DFT results

compound, symmetry, theory, tensile strain at the peak stress [%], ideal tensile strength along c [GPa]
MAX-phase V2GaC, -, r2SCAN meta-GGA, 20, 33.4
UPdSb2, P4/nmm, r2SCAN meta-GGA, 30, 11.31